DFT results

According to PET-MAD-S 1.6+D3(BJ) (machine-learned potential), monoclinic ordered Sb2Te0.5Se2.5 [Cm, no. 8] has a lowest optical phonon frequency at Γ (imaginary shown as negative) of 46.87 cm-1.
At the DFT (r2SCAN) level, monoclinic La2MgIrO6 [P21/c, no. 14] shows an effective mass of holes in the b direction of 2.4 m0, a hole band mass in a direction inclined at 7° to [100] of 3.3 m0 and a mh at 7° to the (001) plane normal of 16 m0.
At the RS-DDH+SOC level, tetragonal ordered Mg0.2Zn0.8S [I-4m2, no. 119] shows a computed band gap of 3.82 eV.
At the r2SCAN+U level, monoclinic Cr2PaNpO8 [C2, no. 5] shows a Cr-projected spin moment magnitude from a calculation with spin-orbit coupling of 2.38 Bohr magnetons, a Np-projected spin moment magnitude from a calculation with spin-orbit coupling of 1.67 Bohr magnetons and a spin contribution to the total magnetic moment with SOC of 1.88 μB per formula unit.
At the DFT (r2SCAN) level, orthorhombic Pr2SnS5 [Pbam, no. 55] shows a F_vib(50 K) of 34 meV per atom, a F_vib(100 K) of 31 meV per atom, a F_vib(200 K) of 13 meV per atom, a F_vib(298 K) of -15 meV per atom, a F_vib(600 K) of -144 meV per atom and a F_vib(1000 K) of -373 meV per atom.
According to DFT (r2SCAN), Nb6MoPt [I4/mmm] has a density of states at the Fermi energy of 0.79 per eV per atom.
According to r2SCAN+rVV10, amorphous Si52Na20P16B12 oxide (remark: a learned potential made the glass) has a speed of sound (longitudinal) of 4.98 km s⁻¹ and a S-wave velocity of 2.89 km s⁻¹.
At the DFT (r2SCAN) level, tetragonal Ta2Pd9Al [P4/mmm, no. 123] shows a Ta 5d projected DOS at the Fermi level (states/eV per Ta atom) of 1.81, a Pd 4d projected DOS at the Fermi level (states/eV per Pd atom) of 0.25 and an Al 3p projected DOS at the Fermi level (states/eV per Al atom) of 0.73.
According to r2SCAN+rVV10, rhombohedral NiSe [R-3m, no. 166] has a shear modulus G of 21.8 GPa, an E-modulus of 56.6 GPa, a Poisson's ratio of 0.30, a ρ_calc of 6.45 g cm⁻³, a bulk modulus (K) of 44.6 GPa and an A^U of 0.78. In the lab, NiSe (phase not stated) shows a density of 7.2 g/cm³ (300 K).
According to DFT (r2SCAN), orthorhombic Tl2AlF5 [Cmcm, no. 63] (remark: without LO-TO splitting) has a highest phonon wavenumber at q = 0 (without LO–TO splitting) of 610 cm-1.
According to MACE-MPA-0 (machine-learned potential), orthorhombic Ta2Ag [Fmmm, no. 69] has a volume of 18.1 A^3/atom.
According to r2SCAN+U, monoclinic CuZn2Ta2O8 [C2/c, no. 15] has an EFG Vzz (Cu) of 22.6 ×10²¹ V/m², an asymmetry parameter η of the Cu EFG tensor of 0.02, a Cu NQCC (absolute value) of 120 MHz, a highest NQR transition frequency for Cu of 60.2 MHz, an EFG Vzz (Zn) of 6.53 ×10²¹ V/m² and an asymmetry parameter η of the Zn EFG tensor of 0.35.
At the DFT (r2SCAN) level, Au at the Pd position (next to 3 Ga, 4 Pd, 3 Sc and 1 Zr) in hexagonal ScZrPd4Ga2 [P-6m2, no. 187] (1 out of 16) shows an electronic DOS in a window of about ±0.4 eV centered on the Fermi energy of 0.522 states/eV per atom.
At the hybrid DFT (HSE06) level, cubic MgRuPdIn [F-43m, no. 216] ((111) in-plane biaxial strain of -1.6%) shows an electronic DOS in a window of about ±0.2 eV centered on the Fermi energy of 0.302 states/eV per atom, a ⟨vF⟩ of 7.744 10⁵ m/s, a strain-induced change in total energy of 8.099 meV per atom and a mean in-plane normal stress in the tension-positive convention of -5.177 GPa.
According to DFT (r2SCAN), tetragonal Mg2HgZnS4 [I-42m, no. 121] has a bulk modulus B of 63 GPa.
At the r2SCAN+rVV10 level, monoclinic TlSb(CO3)2 [C2/c, no. 15] shows a hole effective mass at 5° from [101] of 0.83 m0, an effective mass of holes in the b direction of 2.4 m0 and a hole effective mass at 15° from [10−1] of 4.2 m0.
At the DFT (r2SCAN) level, Ti3PO2 [P-3m1] shows a number of 3d electrons per titanium atom in filled states of 2.8, an occupied Ti 3d band centre relative to EF of -2.91 eV, a number of 3p electrons per phosphorus atom in filled states of 3.8, an occupied P 3p band centre relative to EF of -4.25 eV, a number of 2p electrons per oxygen atom in filled states of 5.0 and an occupied O 2p band centre relative to EF of -7.38 eV.
At the DFT-PBEsol level, cubic Ru3Ge [Fm-3m, no. 225] (cell parameters taken from Fe3Ge) shows an electronic DOS in a window of about ±0.2 eV centered on the Fermi energy of 1.343 states/eV per atom, a ⟨vF⟩ of 2.452 10⁵ m/s and a largest single-site spin moment (m_max) of 0.000 Bohr magnetons.
According to DFT (r2SCAN), cubic SrCa12Zn6 [Im-3, no. 204] has an unscreened free-carrier plasma energy ħω_p of 2.17 eV, a lowest plasmon energy of 9.31 eV, a −ε′/ε″ (633 nm) of 1.6, a solar absorptivity of the opaque material of 25 %, a luminous transmittance of a 10 nm thick film of 53 % and a mean imaginary dielectric constant ε₂ due to interband transitions at wavelengths of 800 to 2500 nm of 36.
According to PBEsol+D3(BJ), cubic Cs2RbAlCl6 [Fm-3m, no. 225] has a direction-averaged optical dielectric constant of 2.692, a long-wavelength refractive index n∞ averaged over polarisation directions of 1.641 and a ne − no of 0.000.
At the r2SCAN+rVV10 with HSE06 band edges level, a film of K2Se(111) (Fm-3m) on TiS2(0001) (P-3m1) shows a valence-band edge of K2Se above that of TiS2 of -0.0776 eV and a conduction-band edge of K2Se above that of TiS2 of 2.27 eV.
At the DFT-PBEsol level, Ag [Fm-3m] shows a ρ_calc of 10.75 g cm⁻³, a mean NN distance of 2.867 angstrom, a lattice parameter a of 4.054 angstrom and an average nearest-neighbor distance at the 12-coordinate Ag site of 2.867 angstrom. Measurements on Ag (Fm-3m) find a density of 10.5 g/cm³ (cubic close-packed) and a = 4.08 Å.
At the r2SCAN+U level, monoclinic Ni2VO3(PO4) [Cm, no. 8] (evaluated at temperature T = 600 K) shows a phonon frequency below which 50% of the heat is carried for a grain size of 100 nm of 79 cm-1 and a phonon frequency below which 90% of the heat is carried for a grain size of 100 nm of 322 cm-1.
At the HSE06 with spin–orbit coupling level, electrons in Zn3N2 [Ia-3] shows a S at carrier concentration 1e+18 cm⁻³ and T = 900 K of -346 μV K⁻¹ and a S at carrier concentration 1e+19 cm⁻³ and T = 900 K of -171 μV K⁻¹.
At the r2SCAN with HSE06 band edges level, Co at the Ca position in tetragonal Ca4AsPO [I4mm, no. 107] (4b lattice site, (x, y, z) = (0, 0.5, 0.17), growth limit where this defect forms most easily) (remark: further charges may be stable) shows a defect formation energy at the valence band maximum (q = +2) of 2.56 eV, a defect formation energy at the valence band maximum (q = +1) of 2.39 eV, a defect formation energy at the valence band maximum (q = 0) of 2.16 eV, a defect formation energy at the valence band maximum (q = -1) of 3.14 eV, a defect formation energy at the valence band maximum (q = -2) of 5.58 eV and a defect formation energy at the valence band maximum (q = -3) of 8.08 eV.
According to hybrid DFT (HSE06), V2Nb2CN3 [Amm2] has an electronic DOS in a window of about ±0.2 eV centered on the Fermi energy of 0.426 states/eV per atom.
At the r2SCAN+rVV10 with HSE06 band edges level, the Fe(110)/polar orthorhombic hafnia-structured HfO2(210) interface shows an electron barrier height of 2.28 eV.
At the DFT (r2SCAN) level, orthorhombic CoGa2Al [Cmcm, no. 63] shows a computed band gap of 0.00 eV.
At the DFT (r2SCAN) level, monoclinic CoGe [C2/m, no. 12] shows an unscreened free-carrier plasma energy ħω_p of 4.43 eV, a smallest eigenvalue of the unscreened plasma frequency tensor of 2.45 eV, a lowest plasmon energy of 19.92 eV, a solar absorptivity of the opaque material of 47 %, a luminous transmittance of a 10 nm thick film of 31 % and a width of the hyperbolic region of 0.00 eV.
According to r2SCAN+rVV10 with HSE06 band edges, Ta on Ge's site in Ge4Se3S [P-1] (site 2i at 0.24 0.62 0.62) has an E_ZPL (electron capture, initial charge +1) of 0.80 eV, a lattice relaxation energy for electron capture by the +1 charge state of 0.52 eV, an average phonon energy for electron capture in charge state +1 of 7 meV, a lower-bound estimate of the Huang–Rhys parameter S for electron trapping in charge state +1 of 70.5 and a classical electron capture barrier ΔEb (initial charge +1) of 0.04 eV.
At the r2SCAN with HSE06 band edges level, an O vacancy in triclinic BaAl2(P2O7)2 [P-1, no. 2] (Wyckoff 2i, x = 0.07, y = 0.68, z = 0.26, growth conditions giving the defect its lowest formation energy) shows a defect formation energy at the valence band maximum (q = +2) of -3.47 eV, a defect formation energy at the valence band maximum (q = +1) of -0.99 eV, a defect formation energy at the valence band maximum (q = 0) of 1.52 eV, a defect formation energy at the valence band maximum (q = -1) of 8.32 eV and a defect formation energy at the valence band maximum (q = -2) of 15.13 eV.
According to r2SCAN+U, monoclinic CaTiW(PO4)3 [Cc, no. 9] has an effective mass of holes at 4° to the bc-plane normal of 16 m0, a hole eff. mass (4° from c) of 21 m0 and an effective mass of holes in the b direction of 21 m0.